First-principles data

Calculations on Ba2P7I (P21/m) (at 300 K) with r²SCAN+rVV10 yield a frequency at which the normalised accumulated lattice thermal conductivity for 100 nm crystallites reaches 50% of 43 cm-1 and a frequency at which the normalised accumulated lattice thermal conductivity for 100 nm crystallites reaches 90% of 89 cm-1.

Calculations on Ti3MoRh (Cmcm) with r²SCAN yield a mean atomic volume of 15.5 Å³ per atom.

Calculations on Ca4ZrN3 (P2_1/m) (wavelength: 633, thickness: 10) with r²SCAN yield a minimum plasma frequency over polarization directions of 0.43 eV, a ratio of the two largest principal plasma energies (smaller/larger) of 0.48, a 633 nm reflectivity of 21 %, a plasmonic quality factor −ε_1/ε_2 at 633 nm of 0.00, a CIELAB lightness of 53 and a CIELAB red–green component of 1.

With r²SCAN+rVV10, we obtain for C28H26N4O8 (P-1) an average electron effective mass of 14.00 m0.

With HSE06, we obtain for InGa5P4As2 (P3m1) a computed energy gap of 1.19 eV.

Calculations on Ca3Ni2Pt7 (R-3m) with r²SCAN yield a size of the spin moment per nickel atom with spin-orbit interaction included of 0.57 Bohr magnetons.

With r²SCAN, we obtain for TlRaIO6 (P312) (at 300 K) a κ_lat (a axis) of 1.9 W/(m·K), a phonon thermal conductivity along b of 1.9 W/(m·K) and a κ_ph ∥ c of 1.6 W/(m·K).

Calculations on NiCu2 (P-3m1) (+2.25% uniaxial strain along [11-20], other dimensions held) with PBEsol yield an electronic density of states near the Fermi level (within about 0.2 eV) of 0.609 states/eV per atom, a mean magnitude of the group velocity on the Fermi surface of 4.657 10⁵ m/s, a strain energy per atom of 5.336 meV per atom and a uniaxial stress (+ tensile, − compressive) of 6.540 GPa.

Calculations on SrPd2P4 (Fddd) with r²SCAN yield a reflectivity for light of wavelength 450 nm of 37 %, a reflectivity for light of wavelength 550 nm of 41 %, a reflectivity for light of wavelength 633 nm of 38 % and a reflectivity for light of wavelength 650 nm of 38 %.

Calculations on Fe3NiB2 (Fmm2) with r²SCAN yield a product of resistivity and electron mean free path along the least favourable axis of 15.7 ×10⁻¹⁶ Ω m² and a transport spin polarization P_t of 57 %.

Calculations on conduction-band electrons in FeRuTe4 (P2/m) with r²SCAN+SOC (remark: The undoped crystal's own electrons and holes change the coefficient by 10 μV/K or more up to 10¹⁹ per cm³ at 600 K and up to 10²⁰ at 900 K, and the second set's often at heavier doping and lower temperature too. Those values, of which some even have their sign reversed, hang on the gap, and on giving electrons and holes the same relaxation time. r2SCAN usually makes a gap too narrow) yield a maximum power factor divided by relaxation time at 300 K of 17 ×10¹⁰ W/(m K² s), a maximum power factor divided by relaxation time at 600 K of 54 ×10¹⁰ W/(m K² s) and a maximum power factor divided by relaxation time at 900 K of 83 ×10¹⁰ W/(m K² s).

With AM05, we obtain for La2ScSn2 (Immm) an electronic density of states near the Fermi level (within about 0.2 eV) of 0.994 states/eV per atom.